Within vdW-DF-C09, tetragonal CdSn5O6 [P4mm] is found to have a unit-cell volume (Z = 1) of 207.9 Å³ and a volume per atom of 17.33 Å³.
Within DFT-LDA, cubic Li2CuGe [F-43m] is found to have a cell volume V (16 atoms) of 198.4 Å³.
Within r2SCAN+D3(BJ), monoclinic Bi7SbSe12 [Pm] is found to have a unit cell volume (20 atoms) of 566.1 Å³.
hexagonal ZrCo6Ge4Si2 [P-6m2] was studied in PET-OMat-S (machine-learned potential), where its cell volume (13 atoms) equals 167.0 Å³ and its volume per atom equals 12.85 Å³.